{"formula": "RbMgAsI6", "sg": "P312", "case": "Mg on As's site", "xc": "hybrid DFT (HSE06)", "remark": "further charges may be stable", "acceptor level (0/1-) above Ev [eV]": 0.62, "acceptor level (0/1-) below Ec [eV]": 2.60}
{"formula": "Cu2InAlS4", "sg": "I-4", "case": "Mg on Cu's site, site 2c at 0 0.5 0.25", "xc": "r2SCAN with HSE06 band edges", "donor level (1+/0) above Ev [eV]": 2.03, "donor level (1+/0) below Ec [eV]": 0.03}
{"formula": "zinc-blende Si0.5Ge0.5", "case": "Sn_Ge-Vac_Ge, an ordered alloy", "xc": "hybrid DFT (HSE06)", "remark": "Sn_Ge–v_Ge(-1) can rearrange into a lower defect; Sn_Ge–v_Ge(-2) can rearrange into a lower defect", "double acceptor level (1-/2-) above Ev [eV]": 0.98, "double acceptor level (1-/2-) below Ec [eV]": 0.12}
{"formula": "ordered Hg0.5Cd0.5S", "sg": "#31", "case": "point defect La_Hg", "xc": "hybrid DFT (HSE06)", "donor level (1+/0) above Ev [eV]": 1.24, "donor level (1+/0) below Ec [eV]": 0.00}
{"formula": "amorphous La2O3", "case": "interstitial Na, mean over sites", "xc": "DFT (r2SCAN)", "remark": "the same calculation in HSE06 failed its lab check; a learned potential made the glass", "donor level (1+/0) above Ev [eV]": 3.25}
{"formula": "scheelite-type ScVO4", "case": "point defect Va_Sc", "xc": "hybrid DFT (HSE06)", "transition level (1-/3-) above Ev [eV]": 1.43, "transition level (1-/3-) below Ec [eV]": 2.55}
{"formula": "α-CaF2", "case": "O_F-Y_Ca", "xc": "PBE0", "donor level (1+/0) above Ev [eV]": 3.56}
{"formula": "SrYF5", "sg": "#15", "case": "point defect S_F, site 4e at 0 0.88 0.25", "xc": "hybrid DFT (HSE06)", "remark": "further charges may be stable", "transition level (3+/1+) above Ev [eV]": 2.93, "transition level (3+/1+) below Ec [eV]": 6.55, "donor level (1+/0) above Ev [eV]": 3.96, "donor level (1+/0) below Ec [eV]": 5.52, "acceptor level (0/1-) above Ev [eV]": 4.40, "acceptor level (0/1-) below Ec [eV]": 5.08}